## monoclinic GeP, sulfur on the phosphorus site, Wyckoff position 4i (0.04, 0, 0.33), at the chemical potential limit that most favours the defect
r²SCAN+rVV10 with HSE06 band edges results
remark: further charges may be stable
defect formation energy at the valence band maximum (q = +1): 0.39 eV
defect formation energy at the valence band maximum (q = 0): 1.11 eV
defect formation energy at the valence band maximum (q = -1): 1.81 eV

## Na2Ca(SO4)2 [C2/c]
r2SCAN results
Na-projected mean phonon frequency: 166 1/cm
Ca-projected mean phonon frequency: 204 1/cm
S-projected mean phonon frequency: 686 1/cm
O-projected mean phonon frequency: 501 1/cm